OFR2 predicts that Cu3Au-type PdCu3 has a unit cell volume (4 atoms) of 48.72 Å³ and a volume per atom of 12.18 Å³. r²SCAN gives TaVRu2 (space group P4/mmm) a unit cell volume of 58.16 Å³, a number of atoms in the cell of 4 and a volume per atom of 14.54 Å³. PET-MAD-S 1.6+D3(BJ) (machine-learned potential) gives Li3YAs2 (space group C2/m) a unit cell volume (Z = 2) of 204.1 Å³. PBEsol predicts that willemite-II Si3N4 (space group I-43d) has a unit cell volume of 268.9 Å³ and a number of atoms in the cell of 28. PBE predicts that 3R-CuInO2 has a unit cell volume (hexagonal axes) of 171.3 Å³ and a number of formula units Z of 3. PBEsol gives Pb3SSe2 (space group C2/m) a unit cell volume (Z = 2) of 328.9 Å³. r²SCAN gives Pb2UO5 (space group C2/c) a unit cell volume of 547.5 Å³ and a number of formula units Z of 4. HSEsol predicts that AgGaSiS4 (space group I-4) has a unit cell volume (14 atoms) of 291.6 Å³. r2SCAN+rVV10 gives BaBi2 (space group Cmcm) a unit cell volume of 440.6 Å³ and a number of formula units Z of 4. PBE predicts that KAs4O6I (space group P6/mmm) has a unit cell volume of 239.2 Å³ and a number of formula units Z of 1. r2SCANh predicts that CuScS2 (space group I-42d) has a unit cell volume (16 atoms) of 335.4 Å³ and a volume per atom of 20.96 Å³. PET-MAD-S 1.6 (machine-learned potential) predicts that TlSe-type InGaTe2 has a unit cell volume of 492.5 Å³, a number of formula units Z of 4 and a volume per atom of 30.78 Å³. r²SCAN predicts that Hf6FeGa2 (space group P-62m) has a unit cell volume of 172.5 Å³ and a number of atoms in the cell of 9. GFN1-xTB (tight binding) predicts that Mo2W2Se3S5 (space group Cm) (remark: doubtful: it relaxed to a cell whose proportions differ from the given one's by over 8%) has a unit cell volume of 431.5 Å³ and a number of formula units Z of 2. HSE06 gives Cu3HgTe4 (space group P-43m) a unit cell volume (Z = 1) of 195.8 Å³ and a volume per atom of 24.47 Å³. PBEsol+D3(BJ) gives PbSnBr6 (space group R3) a unit cell volume (hexagonal axes, Z = 3) of 749.0 Å³. PBEsol gives Ba2CoIn (space group R3m) a unit cell volume (hexagonal axes, Z = 3) of 447.2 Å³. r²SCAN gives Sc2Mn3Cd4 (space group Fmmm) a unit cell volume of 700.3 Å³, a number of formula units Z of 4 and a volume per atom of 19.45 Å³. PBE gives Li2O (space group P6_3mc) a unit cell volume (6 atoms) of 51.78 Å³ and a volume per atom of 8.630 Å³. r²SCAN gives PtSnO4 (space group Pnma) a unit cell volume (48 atoms) of 614.4 Å³. r²SCAN predicts that YRh2P2 (space group P4/nmm) has a unit cell volume (Z = 2) of 158.9 Å³. PBEsol predicts that ZnO (space group F-43m) has a unit cell volume of 94.74 Å³ and a number of formula units Z of 4. PBEsol gives Ag2UO4 (space group Cmmm) a unit cell volume of 223.9 Å³, a number of atoms in the cell of 14 and a volume per atom of 15.99 Å³. r²SCAN predicts that Mn5Ir3 (space group Cmmm) has a unit cell volume (16 atoms) of 221.0 Å³.